{"formula": "Cu3AsS4", "sg": "I-42m", "case": "arsenic self-interstitial, optimal growth conditions for forming the defect", "xc": "r²SCAN with HSE06 band edges", "remark": "further charges may be stable", "formation energy (charge +1, Fermi level at VBM) [eV]": 2.67}
{"formula": "In2Se3 (indium(III) selenide)", "sg": "Imm2", "case": "selenium on the indium site, optimal growth conditions for forming the defect", "xc": "r²SCAN+rVV10 with HSE06 band edges", "formation energy (charge +1, Fermi level at VBM) [eV]": 1.36, "formation energy (charge 0, Fermi level at VBM) [eV]": 1.52, "formation energy (charge -1, Fermi level at VBM) [eV]": 2.00}
{"formula": "Sr2ZnP2", "sg": "Ibam", "case": "interstitial Sr, in the growth that favours it most", "xc": "r²SCAN+rVV10 with HSE06 band edges", "remark": "further charges may be stable", "formation energy (charge +2, Fermi level at VBM) [eV]": 1.29, "formation energy (charge +1, Fermi level at VBM) [eV]": 2.58, "formation energy (charge 0, Fermi level at VBM) [eV]": 3.95}
{"formula": "SrAs2O6", "sg": "P-31m", "case": "arsenic self-interstitial, optimal growth conditions for forming the defect", "xc": "r²SCAN with HSE06 band edges", "formation energy (charge +5, Fermi level at VBM) [eV]": -7.40, "formation energy (charge +4, Fermi level at VBM) [eV]": -5.44, "formation energy (charge +3, Fermi level at VBM) [eV]": -4.19, "formation energy (charge +2, Fermi level at VBM) [eV]": -1.10, "formation energy (charge +1, Fermi level at VBM) [eV]": 1.21, "formation energy (charge 0, Fermi level at VBM) [eV]": 5.19}
{"formula": "K2NiF4-type Sr2HfO4", "case": "substitutional lithium on the strontium site, optimal growth conditions for forming the defect", "xc": "r²SCAN with HSE06 band edges", "remark": "The perfect crystal gains by a distortion that a defect or a carrier set off in another calculation, so it is probably unstable at 0 K, and these numbers are for the undistorted form", "formation energy (charge +1, Fermi level at VBM) [eV]": 1.24, "formation energy (charge 0, Fermi level at VBM) [eV]": 1.78, "formation energy (charge -1, Fermi level at VBM) [eV]": 2.92}
{"formula": "monoclinic arsenic triselenide", "case": "arsenic monovacancy, 4e site at (0.11, 0.18, 0.49), most favorable growth conditions for the defect", "xc": "r²SCAN+rVV10 with HSE06 band edges", "remark": "further charges may be stable", "formation energy (charge +1, Fermi level at VBM) [eV]": 0.26, "formation energy (charge 0, Fermi level at VBM) [eV]": 1.08, "formation energy (charge -1, Fermi level at VBM) [eV]": 1.88, "formation energy (charge -3, Fermi level at VBM) [eV]": 5.00}
{"formula": "BaHf(PO4)2", "sg": "P-3m1", "case": "O vacancy, site 2d at 1/3 2/3 0.06, in the growth that favours it most", "xc": "r²SCAN with HSE06 band edges", "remark": "further charges may be stable; The perfect crystal gains by a distortion that a defect or a carrier set off in another calculation, so it is probably unstable at 0 K, and these numbers are for the undistorted form; From another starting structure this defect rearranged the whole cell, so a lower form exists, its energies are upper limits, and its levels may be wrong", "formation energy (charge +2, Fermi level at VBM) [eV]": -3.98, "formation energy (charge +1, Fermi level at VBM) [eV]": -1.87, "formation energy (charge 0, Fermi level at VBM) [eV]": 0.89}
{"formula": "CuZn3InS5 (copper zinc indium sulfide)", "sg": "P1", "case": "copper monovacancy, Wyckoff site 1a, (x, y, z) = (0, 0, 0), atomic chemical potentials minimizing the defect formation energy", "xc": "r²SCAN with HSE06 band edges", "formation energy (charge 0, Fermi level at VBM) [eV]": 1.05, "formation energy (charge -1, Fermi level at VBM) [eV]": 1.19}
{"formula": "CdZn4Te4S", "sg": "Imm2", "case": "tellurium monovacancy, 4d site at (0, 0.1, 0.3), at the chemical potential limit giving the lowest defect formation energy", "xc": "r²SCAN+rVV10 with HSE06 band edges", "formation energy (charge +2, Fermi level at VBM) [eV]": 0.67, "formation energy (charge +1, Fermi level at VBM) [eV]": 1.72, "formation energy (charge 0, Fermi level at VBM) [eV]": 2.07, "formation energy (charge -1, Fermi level at VBM) [eV]": 3.81, "formation energy (charge -2, Fermi level at VBM) [eV]": 5.11, "formation energy (charge -3, Fermi level at VBM) [eV]": 7.91}
{"formula": "Ba3Sc4O9 (barium scandium oxide)", "sg": "R-3m", "case": "substitutional iron on the scandium site, 6c position, (x, y, z) = (0, 0, 0.28), growth chemical potentials minimizing the defect's E_form", "xc": "r²SCAN with HSE06 band edges", "remark": "further charges may be stable", "formation energy (charge 0, Fermi level at VBM) [eV]": 0.56, "formation energy (charge -1, Fermi level at VBM) [eV]": 3.98}
{"formula": "Cs3Al2Sb3", "sg": "P21/m", "case": "Sb on Al's site, in the growth that favours it most", "xc": "r²SCAN+rVV10 with HSE06 band edges", "formation energy (charge +1, Fermi level at VBM) [eV]": 0.74, "formation energy (charge 0, Fermi level at VBM) [eV]": 0.90, "formation energy (charge -1, Fermi level at VBM) [eV]": 2.04, "formation energy (charge -2, Fermi level at VBM) [eV]": 3.30}
{"formula": "inverse spinel MgGa2O4", "sg": "Imma", "case": "Mg on Ga's site, site 4a at 0 0 0, in the growth that favours it most", "xc": "r²SCAN with HSE06 band edges", "remark": "further charges may be stable", "formation energy (charge 0, Fermi level at VBM) [eV]": 1.39, "formation energy (charge -1, Fermi level at VBM) [eV]": 2.78}
{"formula": "Sr4SbAsO", "sg": "I4mm", "case": "arsenic monovacancy, optimal growth conditions for forming the defect", "xc": "r²SCAN+rVV10 with HSE06 band edges", "formation energy (charge +3, Fermi level at VBM) [eV]": -1.62, "formation energy (charge +2, Fermi level at VBM) [eV]": -1.57, "formation energy (charge +1, Fermi level at VBM) [eV]": -0.71, "formation energy (charge 0, Fermi level at VBM) [eV]": 1.02}
{"formula": "TiS2", "sg": "R-3m", "case": "Ti vacancy, in the growth that favours it most", "xc": "r²SCAN+rVV10 with HSE06 band edges", "remark": "further charges may be stable", "formation energy (charge +2, Fermi level at VBM) [eV]": 2.28, "formation energy (charge +1, Fermi level at VBM) [eV]": 2.88, "formation energy (charge 0, Fermi level at VBM) [eV]": 2.40, "formation energy (charge -1, Fermi level at VBM) [eV]": 3.24, "formation energy (charge -2, Fermi level at VBM) [eV]": 3.26, "formation energy (charge -4, Fermi level at VBM) [eV]": 4.37}
{"formula": "BaTeS3", "sg": "Pnma", "case": "barium on the tellurium site, optimal growth conditions for forming the defect", "xc": "r²SCAN+rVV10 with HSE06 band edges", "remark": "further charges may be stable", "formation energy (charge +4, Fermi level at VBM) [eV]": -0.02, "formation energy (charge +2, Fermi level at VBM) [eV]": 0.39, "formation energy (charge +1, Fermi level at VBM) [eV]": 1.75, "formation energy (charge 0, Fermi level at VBM) [eV]": 2.53, "formation energy (charge -2, Fermi level at VBM) [eV]": 5.33}
{"formula": "Ba3Hf2O7 (barium hafnium oxide)", "sg": "I4/mmm", "case": "barium monovacancy, 4e site at (0, 0, 0.19), most favorable growth conditions for the defect", "xc": "r²SCAN with HSE06 band edges", "formation energy (charge +2, Fermi level at VBM) [eV]": 4.19, "formation energy (charge -1, Fermi level at VBM) [eV]": 4.73, "formation energy (charge -2, Fermi level at VBM) [eV]": 5.77}
{"formula": "BeZnGe2As4", "sg": "I-42m", "case": "interstitial hydrogen, optimal growth conditions for forming the defect", "xc": "r²SCAN with HSE06 band edges", "formation energy (charge +1, Fermi level at VBM) [eV]": 1.33, "formation energy (charge 0, Fermi level at VBM) [eV]": 1.78, "formation energy (charge -1, Fermi level at VBM) [eV]": 2.77}
{"formula": "bronze-phase titanium dioxide", "case": "substitutional chlorine on the oxygen site, most favourable growth environment for this defect, position 4i, (x, y, z) = (0.13, 0, 0.5)", "xc": "r²SCAN with HSE06 band edges", "remark": "further charges may be stable", "formation energy (charge +1, Fermi level at VBM) [eV]": -2.68, "formation energy (charge 0, Fermi level at VBM) [eV]": 1.25}
{"formula": "MgHg2Se3 (magnesium mercury selenide)", "sg": "Imm2", "case": "mercury on the selenium site, 4d site at (0, 0.16, 0.25), at the chemical potential limit giving the lowest defect formation energy", "xc": "r²SCAN+rVV10 with HSE06 band edges", "formation energy (charge +2, Fermi level at VBM) [eV]": -0.29, "formation energy (charge +1, Fermi level at VBM) [eV]": 0.66, "formation energy (charge 0, Fermi level at VBM) [eV]": 1.62}
{"formula": "zinc-blende GaN", "sg": "F-43m", "case": "interstitial N, in the growth that favours it most", "xc": "r²SCAN with HSE06 band edges", "formation energy (charge +3, Fermi level at VBM) [eV]": 4.08, "formation energy (charge +2, Fermi level at VBM) [eV]": 3.74, "formation energy (charge +1, Fermi level at VBM) [eV]": 4.09, "formation energy (charge 0, Fermi level at VBM) [eV]": 6.44, "formation energy (charge -1, Fermi level at VBM) [eV]": 9.01}
{"formula": "SrSbS2F", "sg": "P-1", "case": "sulfur on the fluorine site, most favourable growth environment for this defect, position 2i, (x, y, z) = (0.0, 0.25, 1.0)", "xc": "r²SCAN+rVV10 with HSE06 band edges", "remark": "further charges may be stable", "formation energy (charge 0, Fermi level at VBM) [eV]": 2.69, "formation energy (charge -1, Fermi level at VBM) [eV]": 4.08}
{"formula": "2H-tungsten disulfide", "case": "substitutional chromium on the tungsten site, optimal growth conditions for forming the defect", "xc": "r²SCAN+rVV10 with HSE06 band edges", "formation energy (charge 0, Fermi level at VBM) [eV]": 0.73, "formation energy (charge -1, Fermi level at VBM) [eV]": 1.90, "formation energy (charge -2, Fermi level at VBM) [eV]": 3.64}
{"formula": "beta-vanadium pentoxide", "case": "substitutional fluorine on the oxygen site, defect on 2e at 0.68, 0.25, 0.0, at the chemical potentials of the phases the host would decompose to", "xc": "r²SCAN+rVV10 with HSE06 band edges", "remark": "further charges may be stable", "formation energy (charge +1, Fermi level at VBM) [eV]": -1.94}
{"formula": "MoTeO6", "sg": "R-3", "case": "substitutional terbium on the molybdenum site, host decomposition products as atomic reservoirs", "xc": "r²SCAN with HSE06 band edges", "formation energy (charge +3, Fermi level at VBM) [eV]": 0.77, "formation energy (charge +2, Fermi level at VBM) [eV]": 2.58, "formation energy (charge +1, Fermi level at VBM) [eV]": 3.90, "formation energy (charge -2, Fermi level at VBM) [eV]": 9.23, "formation energy (charge -3, Fermi level at VBM) [eV]": 10.56}
{"formula": "Bi4In2S9", "sg": "P-3c1", "case": "Mg on In's site, in the growth that favours it most", "xc": "r²SCAN+rVV10 with HSE06 band edges", "formation energy (charge +1, Fermi level at VBM) [eV]": 1.05, "formation energy (charge 0, Fermi level at VBM) [eV]": 0.59, "formation energy (charge -1, Fermi level at VBM) [eV]": 0.59}
{"formula": "InAl2P3 (indium aluminum phosphide)", "sg": "Cc", "case": "phosphorus monovacancy, Wyckoff site 4a, (x, y, z) = (0.14, 0.09, 0.39), atomic chemical potentials minimizing the defect formation energy", "xc": "r²SCAN with HSE06 band edges", "formation energy (charge +3, Fermi level at VBM) [eV]": 1.03, "formation energy (charge +2, Fermi level at VBM) [eV]": 1.36, "formation energy (charge +1, Fermi level at VBM) [eV]": 1.39, "formation energy (charge 0, Fermi level at VBM) [eV]": 2.82, "formation energy (charge -1, Fermi level at VBM) [eV]": 4.34, "formation energy (charge -2, Fermi level at VBM) [eV]": 6.86}
{"formula": "B1 lead telluride", "case": "lead monovacancy, optimal growth conditions for forming the defect", "xc": "r²SCAN+rVV10 with HSE06 band edges", "remark": "further charges may be stable", "formation energy (charge +4, Fermi level at VBM) [eV]": 1.39, "formation energy (charge +3, Fermi level at VBM) [eV]": 1.12, "formation energy (charge +2, Fermi level at VBM) [eV]": 0.89, "formation energy (charge +1, Fermi level at VBM) [eV]": 1.48, "formation energy (charge -2, Fermi level at VBM) [eV]": 1.22}
{"formula": "Ga2SiS", "sg": "I-42d", "case": "gallium monovacancy, optimal growth conditions for forming the defect", "xc": "r²SCAN with HSE06 band edges", "remark": "further charges may be stable", "formation energy (charge +1, Fermi level at VBM) [eV]": 1.71, "formation energy (charge -1, Fermi level at VBM) [eV]": 2.60, "formation energy (charge -2, Fermi level at VBM) [eV]": 4.38, "formation energy (charge -3, Fermi level at VBM) [eV]": 6.31}
{"formula": "Ba2ZnSb2", "sg": "Ibam", "case": "Sb on Zn's site, in the growth that favours it most", "xc": "r²SCAN+rVV10 with HSE06 band edges", "remark": "further charges may be stable", "formation energy (charge +1, Fermi level at VBM) [eV]": 1.33, "formation energy (charge 0, Fermi level at VBM) [eV]": 1.62, "formation energy (charge -1, Fermi level at VBM) [eV]": 1.81, "formation energy (charge -2, Fermi level at VBM) [eV]": 2.78, "formation energy (charge -3, Fermi level at VBM) [eV]": 3.98}
{"formula": "SrTiO3 (strontium titanate)", "sg": "Imma", "case": "strontium monovacancy, optimal growth conditions for forming the defect", "xc": "r²SCAN with HSE06 band edges", "remark": "By its imaginary polar vibration the perfect crystal would distort at 0 K, and these numbers are for the undistorted form", "formation energy (charge +2, Fermi level at VBM) [eV]": 2.68, "formation energy (charge 0, Fermi level at VBM) [eV]": 3.81, "formation energy (charge -2, Fermi level at VBM) [eV]": 4.58}
{"formula": "orthorhombic BiSbSe3", "sg": "Pnma", "case": "Sb on Bi's site, in the growth that favours it most", "xc": "r²SCAN+rVV10 with HSE06 band edges", "remark": "further charges may be stable", "formation energy (charge +2, Fermi level at VBM) [eV]": -0.49, "formation energy (charge 0, Fermi level at VBM) [eV]": -0.02, "formation energy (charge -2, Fermi level at VBM) [eV]": 2.79}
{"formula": "Ag2Ti4O9", "sg": "C2/m", "case": "interstitial Ag, in equilibrium with the phases into which the crystal would decompose", "xc": "r²SCAN with HSE06 band edges", "formation energy (charge +3, Fermi level at VBM) [eV]": -0.05, "formation energy (charge +1, Fermi level at VBM) [eV]": -0.97, "formation energy (charge 0, Fermi level at VBM) [eV]": 2.08}